Simulation summary

I on the S site (site 1 of 2) in Al2Cu2S3Te (C2) (1 out of 12) was studied in r²SCAN, where its lattice parameter a equals 12.20 Å, its lattice parameter b equals 5.513 Å, its lattice constant c equals 5.539 Å, its ⟨d⟩ from the doped site to its 4 NNs equals 3.192 Å and its per-atom volume change ΔV/V0 equals 3.227 %.
Within r2SCAN + SOC, Ca3As2P (P-62m) (remark: The undoped crystal's own electrons and holes change the coefficient by 10 μV/K or more up to 10¹⁹ per cm³ at 300 K, up to 10²⁰ at 600 K and up to 10²⁰ at 900 K, and the second set's often at heavier doping and lower temperature too. Those values, of which some even have their sign reversed, hang on the gap, and on giving electrons and holes the same relaxation time. r2SCAN usually makes a gap too narrow. HSE06 gives these bands a gap of 0.37 eV) is found to have an intrinsic a-axis thermopower at room temperature of 216 μV/K, an intrinsic a-axis thermopower at 600 K of 211 μV/K, an intrinsic a-axis thermopower at 900 K of 219 μV/K, an intrinsic Seebeck coefficient along the c axis at room temperature of -285 μV/K, an intrinsic Seebeck coefficient along the c axis at 600 K of -247 μV/K and an intrinsic Seebeck coefficient along the c axis at 900 K of -225 μV/K.
Within r²SCAN, La2ScZnO (P4/mmm) is found to have a net magnetic moment μ of 0.17 μB/atom.
Within HSE06, C6H16Cu2N2O12 (P-1) is found to have a maximum absolute site-projected moment within Cu spheres of 0.75 Bohr magnetons.